Compound & Space group & Theory & Result \\
\hline
ScMnGa2 & No. 63 & r2SCAN meta-GGA & magnetisation μ_0M 0.55 T; spin polarization ratio at the Fermi level -36 % \\
Np2ClF6 & No. 71 & r2SCAN meta-GGA & magnetisation μ_0M 0.58 T; spin polarization ratio at the Fermi level 100 % \\
CrV3Se6 & P-1 & r2SCAN meta-GGA & magnetisation μ_0M 0.51 T; spin polarization ratio at the Fermi level 100 % \\
CeIn2GaBr6 & No. 14 & r²SCAN+U & magnetisation μ_0M 0.033 T \\
Ag5CuCl8 & I-4 & r²SCAN+U+rVV10 & magnetisation μ_0M 0.063 T; spin polarization ratio at the Fermi level -24 % \\
Pa2O4F & R-3m & r2SCAN meta-GGA & magnetisation μ_0M 0.12 T; spin polarization ratio at the Fermi level 100 % \\
TlUH2Br8 & No. 2 & r²SCAN+rVV10 & magnetisation μ_0M 0.030 T \\
Fe3Pt4Ga & No. 47 & r2SCAN meta-GGA & magnetisation μ_0M 1.11 T; spin polarization ratio at the Fermi level -52 % \\
Ba4NiFe3O12 & No. 166 & r²SCAN+U & magnetisation μ_0M 0.54 T; spin polarization ratio at the Fermi level 100 % \\
FeCoRuGa & No. 216 & r2SCAN meta-GGA & magnetisation μ_0M 1.12 T; spin polarization ratio at the Fermi level -48 % \\
LiAmCl4 & No. 88 & r2SCAN meta-GGA & magnetisation μ_0M 0.49 T \\
V5Mo6Al & Cmmm & r2SCAN meta-GGA & magnetisation μ_0M 0.14 T; spin polarization ratio at the Fermi level -8 % \\
Fe3Ir8 & No. 12 & r2SCAN meta-GGA & magnetisation μ_0M 0.25 T; spin polarization ratio at the Fermi level -10 % \\
BaPd2O4 & No. 88 & r2SCAN meta-GGA & magnetisation μ_0M 0.23 T; spin polarization ratio at the Fermi level -91 % \\
Fe7Ni2 & No. 164 & r2SCAN meta-GGA & magnetisation μ_0M 2.38 T; spin polarization ratio at the Fermi level -52 % \\
Ca2AlRhO6 & No. 14 & r2SCAN meta-GGA & magnetisation μ_0M 0.22 T; spin polarization ratio at the Fermi level -100 % \\
Ni(UO2)2(AsO4)2·12H2O & No. 2 & r²SCAN+U+rVV10 & magnetisation μ_0M 0.043 T \\
BaCa3Pd & No. 107 & r²SCAN+rVV10 & magnetisation μ_0M 0.023 T; spin polarization ratio at the Fermi level -10 % \\
Sc6CBi2 & No. 225 & r2SCAN meta-GGA & magnetisation μ_0M 0.27 T; spin polarization ratio at the Fermi level -21 % \\
Ni9SnSi2 & No. 123 & r2SCAN meta-GGA & magnetisation μ_0M 0.042 T; spin polarization ratio at the Fermi level -52 % \\
Nb2VSi2 & No. 127 & r2SCAN meta-GGA & magnetisation μ_0M 0.14 T; spin polarization ratio at the Fermi level 46 % \\
Rb2KGdCl6 & Fm-3m & r²SCAN+rVV10 & magnetisation μ_0M 0.24 T \\
In2NpCl8 & No. 12 & r²SCAN+rVV10 & magnetisation μ_0M 0.11 T \\
MoMnPt6 & P4/mmm & r2SCAN meta-GGA & magnetisation μ_0M 0.55 T; spin polarization ratio at the Fermi level 24 % \\
Eu2HI2F & P-4m2 & r²SCAN+rVV10 & magnetisation μ_0M 1.08 T \\
GdIrI6 & C2 & r²SCAN+rVV10 & magnetisation μ_0M 0.27 T \\
Ti4Ni2In5 & No. 10 & r2SCAN meta-GGA & magnetisation μ_0M 0.030 T; spin polarization ratio at the Fermi level 1 % \\
Na2PaUO6 & P21/c & r2SCAN meta-GGA & magnetisation μ_0M 0.082 T \\
CuMn2SnCl8 & No. 10 & r²SCAN+U & magnetisation μ_0M 0.36 T; spin polarization ratio at the Fermi level 97 % \\
AcPaMoO6 & Pc & r2SCAN meta-GGA & magnetisation μ_0M 0.20 T \\
Ti3Cu4Si4 & No. 71 & r2SCAN meta-GGA & magnetisation μ_0M 0.10 T; spin polarization ratio at the Fermi level -1 % \\
C13H20Br2N4Ni & No. 2 & r²SCAN+rVV10 & magnetisation μ_0M 0.060 T \\